| compound | symmetry | functional | energy above hull [meV/atom] | cohesive energy [eV/atom] | states at Fermi level [per eV per atom] | unenhanced Sommerfeld coefficient [mJ/(mol K²)] | density [g/cm³] | experiment |
|---|---|---|---|---|---|---|---|---|
| Mg2Ni | No. 70 | r2SCAN | 0.0 | 2.81 | 0.42 | 2.97 | 3.55 | Mg2Ni (hexagonal, P6222): density = 3.43 g/cm³ (calculated from unit cell) |